Calculated properties

r²SCAN+rVV10 run on monoclinic Hg₂As₃Br (space group C2/c) finished: effective mass of holes in a direction inclined at 6° to [101] = 0.47 m0, effective mass of holes in a direction inclined at 6° to [101̄] = 0.85 m0, m*h,b = 1.0 m0
r2SCAN run on monoclinic YLiO₂ (space group P2₁/c) finished: effective mass of holes in a direction inclined at 5° to [101] = 1.2 m0, m*h,b = 1.4 m0, effective mass of holes in a direction inclined at 4° to [101̄] = 20 m0
r2SCAN run on rhombohedral K₂Ca₂C₃O₉ (space group R3) finished: mh (∥ ab) = 23 m0, effective mass of holes in the c direction = 16 m0
r²SCAN+U run on rhombohedral yttrium magnesium cobalt oxide Y₂MgCoO₆ (space group R3̄) finished: mh (∥ ab) = 3.8 m0, effective mass of holes in the c direction = 0.66 m0
r²SCAN+rVV10 run on triclinic C₁₆H₈N₂ (space group P1̄) finished: hole effective mass at 5° from the a axis = 2.4 m0, effective mass of holes in a direction inclined at 7° to [011] = 5.2 m0, effective mass of holes in a direction inclined at 8° to [111̄] = 7.1 m0
r2SCAN run on wolframite-type gallium tantalate (space group P2/c) finished: hole effective mass at 15° from the a* axis = 1.9 m0, effective hole mass along a direction tilted 15° from the c axis = 2.8 m0, m*h,b = 4.6 m0
r²SCAN+rVV10 run on orthorhombic cesium mercury plutonium sulfide CsHgPuS₃ (space group Cmcm) finished: effective mass of holes in the c direction = 1.3 m0, hole effective mass along a = 4.8 m0
r2SCAN run on Ca2ScAlS5 (space group Cmc21) finished: hole effective mass along a = 1.5 m0, m*h,b = 1.6 m0, effective mass of holes in the c direction = 2.0 m0
r2SCAN run on monoclinic cesium cerium fluoride Cs₃CeF₇ (space group Cm) finished: effective mass of holes in a direction inclined at 13° to [101] = 27 m0, m*h,b = 49 m0
r²SCAN+U run on ScCrO3 (space group Pnma) finished: m*h,b = 4.2 m0, hole effective mass along a = 5.1 m0, effective mass of holes in the c direction = 7.2 m0
r2SCAN run on CaReO4Cl (space group C2/m) finished: m*h,b = 2.2 m0, hole effective mass along a = 4.8 m0
r²SCAN+rVV10 run on trigonal cesium antimony bromide (space group P3̄m1) finished: mh (∥ ab) = 2.1 m0, effective mass of holes in the c direction = 0.42 m0
r²SCAN+U run on monoclinic magnesium cobalt vanadium oxide MgCo₂V₂O₈ (space group C2/m) finished: hole mass 25° off the ab-plane normal = 2.6 m0, m*h,b = 4.5 m0, effective mass of holes in a direction inclined at 5° to [101̄] = 13 m0
r2SCAN run on trigonal ordered K₁.₅Na₀.₅BO₃ (space group P3̄m1) finished: mh (∥ ab) = 3.6 m0, effective mass of holes in the c direction = 42 m0
r²SCAN+rVV10 run on Tl2SeBr2Cl4 (space group I4/mmm) finished: mh (∥ ab) = 2.4 m0, effective mass of holes in the c direction = 1.8 m0
r²SCAN+rVV10 run on orthorhombic UICl₂ (space group Cmcm) finished: m*h,b = 4.2 m0, hole effective mass along a = 5.1 m0, effective mass of holes in the c direction = 7.9 m0
r²SCAN+rVV10 run on monoclinic C₁₂H₁₂O₆P₂Pb (space group C2/c) finished: effective hole mass along a direction tilted 2° from the c axis = 5.1 m0, m*h,b = 6.6 m0, hole effective mass at 2° from the a* axis = 20 m0
r²SCAN+rVV10 run on rhombohedral CdLi₂GeBr₆ (space group R3) finished: mh (∥ ab) = 2.1 m0, effective mass of holes in the c direction = 3.4 m0
r2SCAN run on monoclinic silver zinc fluoride AgZn₂F₆ (space group C2/m) finished: effective mass of holes in a direction inclined at 17° to [101̄] = 1.5 m0, m*h,b = 1.7 m0
r²SCAN+rVV10 run on monoclinic C₁₂H₁₉NO₂ (space group Cc) finished: effective mass of holes in the c direction = 3.1 m0, hole effective mass perpendicular to the bc plane = 16 m0, m*h,b = 48 m0
r2SCAN run on monoclinic AlCsH₅As₃O₁₂ (space group Cc) finished: hole effective mass along a = 1.8 m0
r2SCAN run on Na2Sn(PO4)2 (space group P-3) finished: mh (∥ ab) = 5.9 m0, effective mass of holes in the c direction = 3.4 m0
r²SCAN+rVV10 run on triclinic C₁₆H₃₀Al₂N₂O₂ (space group P1̄) finished: effective hole mass along a direction tilted 16° from the c axis = 3.0 m0, effective mass of holes in a direction inclined at 34° to [11̄0] = 5.5 m0, effective mass of holes in a direction inclined at 13° to [110] = 12 m0
r²SCAN+U+rVV10 run on monoclinic cesium strontium chromium chloride Cs₃SrCr₂Cl₉ (space group C2) finished: hole effective mass at 4° from the a axis = 1.8 m0, m*h,b = 2.4 m0, hole mass 4° off the ab-plane normal = 6.5 m0